Simulation summary

Compound, Space group, Method, Cell volume [Å³], Number of formula units Z
HfAg5, "P4/mmm, #123", DFT (r2SCAN), 107.9, 1